Crystal; Space group; Functional; Enthalpy of formation [eV atom⁻¹]
NbTaCrO6; P4_2nm, #102; r2SCAN+U; -2.86